Calculated properties

Q: What does r2SCAN+U give for VO₂ in Pbca (T = 300 K) (remark: These force constants put the top of the spectrum at 813 cm⁻¹, where frozen waves give 856, so the fit is doubtful)?
A: The frequency at 50% cumulative lattice thermal conductivity for 100 nm grains is 129 cm-1 and the frequency at 90% cumulative lattice thermal conductivity for 100 nm grains is 293 cm-1.

Q: What does r2SCAN give for kappa-Mo₄Zr₉O₃ (T = 300 K)?
A: The frequency at 50% cumulative lattice thermal conductivity for 100 nm grains is 81 cm-1 and the frequency at 90% cumulative lattice thermal conductivity for 100 nm grains is 151 cm-1.

Q: What does r2SCAN give for RuYb₂H₆ in Fm3̄m (T = 300 K)?
A: The frequency at 50% cumulative lattice thermal conductivity for 100 nm grains is 65 cm-1 and the frequency at 90% cumulative lattice thermal conductivity for 100 nm grains is 109 cm-1.

Task: estimate the r2SCAN+U result for VCoO₄ in Cmcm (T = 300 K).
Answer: frequency at 50% cumulative lattice thermal conductivity for 100 nm grains 135 cm-1 and frequency at 90% cumulative lattice thermal conductivity for 100 nm grains 311 cm-1

Task: estimate the r2SCAN result for ordered Cd₀.₂₅Zn₀.₇₅O in Pmn2₁ (T = 300 K).
Answer: frequency at 50% cumulative lattice thermal conductivity for 100 nm grains 83 cm-1 and frequency at 90% cumulative lattice thermal conductivity for 100 nm grains 183 cm-1

Task: estimate the r2SCAN result for Ca2CuO2F2 in I4/mmm (at 600 K).
Answer: frequency at 50% cumulative lattice thermal conductivity for 100 nm grains 141 cm-1 and frequency at 90% cumulative lattice thermal conductivity for 100 nm grains 318 cm-1

Task: estimate the r2SCAN result for Y3GaS6 in Cmc21 (at 300 K).
Answer: frequency at 50% cumulative lattice thermal conductivity for 100 nm grains 55 cm-1 and frequency at 90% cumulative lattice thermal conductivity for 100 nm grains 136 cm-1

Q: What does r2SCAN+rVV10 give for ScAsS₃ in Pnma (T = 300 K)?
A: The frequency at 50% cumulative lattice thermal conductivity for 100 nm grains is 79 cm-1 and the frequency at 90% cumulative lattice thermal conductivity for 100 nm grains is 165 cm-1.

Q: What does r2SCAN give for NbTaCu₆Se₈ in F4̄3m (T = 600 K)?
A: The frequency at 50% cumulative lattice thermal conductivity for 100 nm grains is 37 cm-1 and the frequency at 90% cumulative lattice thermal conductivity for 100 nm grains is 68 cm-1.

Task: estimate the r2SCAN+rVV10 result for ZnSrSb in C2/m (T = 300 K).
Answer: frequency at 50% cumulative lattice thermal conductivity for 100 nm grains 48 cm-1 and frequency at 90% cumulative lattice thermal conductivity for 100 nm grains 104 cm-1

Q: What does r2SCAN+U give for FeCoF₄ in P2₁/c (T = 300 K)?
A: The frequency at 50% cumulative lattice thermal conductivity for 100 nm grains is 96 cm-1 and the frequency at 90% cumulative lattice thermal conductivity for 100 nm grains is 215 cm-1.

Task: estimate the r2SCAN result for Sr₃YB₃O₉ in R3̄ (T = 300 K).
Answer: frequency at 50% cumulative lattice thermal conductivity for 100 nm grains 46 cm-1 and frequency at 90% cumulative lattice thermal conductivity for 100 nm grains 227 cm-1

Q: What does r2SCAN give for La₄Si₂O₇S₃ in I4₁/amd (T = 600 K)?
A: The frequency at 50% cumulative lattice thermal conductivity for 100 nm grains is 47 cm-1 and the frequency at 90% cumulative lattice thermal conductivity for 100 nm grains is 239 cm-1.

Task: estimate the r2SCAN result for MoN₂ in P6̄m2 (T = 300 K).
Answer: frequency at 50% cumulative lattice thermal conductivity for 100 nm grains 208 cm-1 and frequency at 90% cumulative lattice thermal conductivity for 100 nm grains 308 cm-1

Task: estimate the r2SCAN result for ZnCaSrP₂ in Cmc2₁ (T = 300 K).
Answer: frequency at 50% cumulative lattice thermal conductivity for 100 nm grains 68 cm-1 and frequency at 90% cumulative lattice thermal conductivity for 100 nm grains 152 cm-1

Task: estimate the r2SCAN result for TlNaO₂ in R3̄m (T = 300 K).
Answer: frequency at 50% cumulative lattice thermal conductivity for 100 nm grains 82 cm-1 and frequency at 90% cumulative lattice thermal conductivity for 100 nm grains 246 cm-1